CaHf2P3 (P-3m1), (10-12) surface by r2SCAN => adsorption energy of intact NH3 (r²SCAN) -1.15 eV
Cs2Mo3As3 (P-6m2), (10-10) surface plane by r2SCAN => adsorption energy of intact NH3 (r²SCAN) -0.52 eV